Simulation summary

compound & symmetry & system & method & remark & result \\
\hline
chromium tin oxide (CrSnO2) & P63/mmc & - & r2SCAN+U & - & μ0M 0.65 T; P(EF) 2 % \\
scandium indium aluminum oxide (ScInAl2O6) & P-3m1 & - & SevenNet-l3i5 (machine-learned potential) & - & G_Hill 90.54 GPa; Hill-averaged Young's modulus 233.7 GPa; single-crystal elastic constant C11 288.3 GPa; single-crystal elastic constant C12 144.4 GPa; single-crystal elastic constant C13 129.2 GPa; single-crystal elastic constant C33 292.3 GPa \\
Ba-Au-In compound BaAuIn2 & Cmcm & - & DFT (r2SCAN) & - & 450 nm reflectance 53 %; 550 nm reflectance 55 %; 633 nm reflectance 54 %; 650 nm reflectance 54 % \\
zirconium platinum silicide (Zr2PtSi2) & P4/mbm & - & DFT (r2SCAN) & - & unit-cell parameter a 6.382 Å; c-axis lattice parameter 4.128 Å; calculated density 8.567 g/cc; average nearest-neighbor distance 2.537 Å; minimum interatomic distance 2.359 Å \\
copper scandium oxide (Cu3ScO6) & C2/m & - & DFT (r2SCAN) & - & weight gain in the first step of magnesium uptake 3.7 % \\
copper sulphate & P21/m & for T = 300 K & r2SCAN+rVV10 & - & frequency ω at which the normalized cumulative κL reaches 50% 51 cm^-1; frequency ω at which the normalized cumulative κL reaches 90% 184 cm^-1 \\
lanthanum vanadate & P21/c & n-type carriers & r2SCAN + SOC & The electrons are so heavy that they may hop rather than move in bands, which the calculation assumes & 300 K Seebeck coefficient when doped to 1e+18 carriers per cubic centimeter -767 uV/K; 300 K Seebeck coefficient when doped to 1e+19 carriers per cubic centimeter -569 uV/K; 300 K Seebeck coefficient when doped to 1e+20 carriers per cubic centimeter -370 uV/K; 300 K Seebeck coefficient when doped to 1e+21 carriers per cubic centimeter -172 uV/K \\
manganese dibromide & R-3m & - & r2SCAN+U+rVV10 & - & ⟨μ_spin(Mn)⟩ including induced moments 5 μB \\
Ba3BP3O12 & Ibca & - & DFT (r2SCAN) & - & frequency of the strongest IR mode 1109 cm^-1; intensity of the strongest IR band 1940 km/mol; total infrared absorption intensity 12894 km/mol; highest infrared-active longitudinal optical mode frequency 1191 cm^-1 \\
C19H25NO8 & P1 & - & r2SCAN+rVV10 & - & shear modulus G 5.8 GPa; Young's modulus E 14.9 GPa; Poisson ratio (ν) 0.29; calculated density 1.39 g/cc; bulk modulus (K) 10.7 GPa; elastic anisotropy index Aᵁ 3.7 \\
Ba6PtRu2O12Cl2 & P-3m1 & - & DFT (r2SCAN) & - & CBM effective mass 4.20 m0 \\
barium magnesium fluoride & Cmc21 & Fe(Mg) defect, growth conditions giving the lowest defect formation energy & r2SCAN with HSE06 band edges & - & charge-state +3 formation energy (EF at the VB maximum) -6.32 eV; charge-state +2 formation energy (EF at the VB maximum) -5.84 eV; charge-state +1 formation energy (EF at the VB maximum) -4.68 eV; charge-state -1 formation energy (EF at the VB maximum) 8.39 eV; charge-state -2 formation energy (EF at the VB maximum) 17.30 eV \\
silver palladium iridium fluoride (Ag2PdIrF8) & P-1 & - & DFT (r2SCAN) & - & mean Bader basin volume V_Bader of Ag 19.0 Å³; mean Bader basin volume V_Bader of Pd 19.2 Å³; mean Bader basin volume V_Bader of Ir 12.2 Å³; mean Bader basin volume V_Bader of F 13.4 Å³ \\
Mn-Pt-Cu compound Mn3Pt12Cu & P4/mmm & - & PBEsol+DMFT & - & maximum long-time d-shell magnetic moment in the paramagnetic phase 3.954 μB; maximum equal-time d-shell moment 4.062 μB \\
cesium potassium fluoride (Cs4KF5) & I4 & - & hybrid DFT (HSE06) & - & calculated Eg 7.3 eV \\
Cr-Pd compound Cr3Pd13 & I4/mmm & - & DFT (r2SCAN) & - & maximum magnetic moment on an individual atom 3.46 μB; μ0M 0.00 T; Fermi-level spin polarization magnitude 0.00 %; energy of the lowest non-ferromagnetic order relative to the ferromagnetic state -110 meV per magnetic atom \\
Ba2Fe2OSe2F2 & I4/mmm & - & DFT (r2SCAN) & - & bandgap pressure coefficient αP -7.2 meV/GPa; calculated V(dE_g/dV) 0.48 eV; calculated hydrostatic deformation potential of the lowest direct gap (dE/d ln V) 0.48 eV; volume scaling exponent of the magnetic moment 0.09; bulk modulus (K) 66.7 GPa \\
Ti1.25Mn3.75Ge3 & P63/mcm & random solid solution & DFT (r2SCAN) & - & ΔE_mix 8.1 meV/atom; ΔH_mix/[x(1 − x)] 0.069 eV per shared site; net spin magnetic moment per atom 1.46 μB per atom; calculated density 6.77 g/cc; V/V_Vegard − 1 2.4 % \\
Hf3ZrO8 & P-1 & - & DFT (r2SCAN) & - & dimensionless Fröhlich coupling strength for electrons 2.93; polaron binding energy for electrons 246 meV; electron polaron effective mass 3.7 m0; dimensionless Fröhlich hole–phonon coupling constant 3.59; binding energy E_pol of a hole polaron 304 meV; hole polaron effective mass 6.4 m0 \\
CsNaOsO4 & I-4 & -0.5% biaxial strain in the (100) plane & DFT-PBEsol & - & strain energy 0.108 meV/atom; direction-averaged in-plane stress σip (positive for tension) -0.153 GPa \\
Li3BiMnO6 & C2 & - & r2SCAN+U & - & energy offset ΔE to the next same-spin valence band 0.01 eV \\
K2WOCl5 & I4mm & - & r2SCAN+U+rVV10 & - & maximum spin moment within an atomic sphere 0.33 μB \\
calcium zinc nitride (Ca2ZnN) & Cmcm & - & DFT (r2SCAN) & - & average interband ε₂ between 800 and 2500 nm 11 \\
lithium copper fluoride (LiCu2F4) & P21/m & - & hybrid DFT (HSE06) & - & maximum absolute local magnetic moment on Cu (atomic-sphere integration) 0.42 μB \\
La-Ni-Pt-Sn compound La2Ni3PtSn4 & P-4m2 & - & DFT (r2SCAN) & - & mean Bader basin volume V_Bader of La 22.4 Å³; mean Bader basin volume V_Bader of Ni 16.8 Å³; mean Bader basin volume V_Bader of Pt 24.2 Å³; mean Bader basin volume V_Bader of Sn 22.3 Å³ \\
Mg-Zr-In-Sn compound Mg2ZrIn4Sn & I4/mmm & - & DFT (r2SCAN) & - & formation energy -0.1 eV per atom \\
MgZn3SSe3 & P3m1 & (11-20) surface, 9.9 Å film & v2-sregTM & - & CBM depth below vacuum 3.6 eV \\
Ga2Al2P3Sb & C2 & on the lattice of Ga2Al2As3Sb & DFT-PBEsol & - & lowest Γ-point phonon frequency excluding acoustic modes (imaginary reported as negative) 93.44 cm^-1 \\
Mg14ZnNiO16 & Pmmm & - & r2SCAN+U & - & formation energy -2.8 eV per atom \\
tantalum nickel silicide (TaNiSi) & F-43m & - & LAK & - & density of states within about 0.2 eV of the Fermi energy 0.659 states/eV per atom; mean Fermi velocity ⟨vF⟩ 4.056 10⁵ m/s \\
Zr-Ti-Mn compound ZrTi4Mn5 & P4/mmm & - & DFT (r2SCAN) & - & Fermi-level density of states 0.90 per eV per atom \\
C6H9KO8 & P21 & - & r2SCAN+rVV10 & - & shear modulus G 10.4 GPa; Young's modulus E 28.2 GPa; Poisson ratio (ν) 0.35; calculated density 1.96 g/cc; bulk modulus (K) 30.6 GPa; elastic anisotropy index Aᵁ 3.8 \\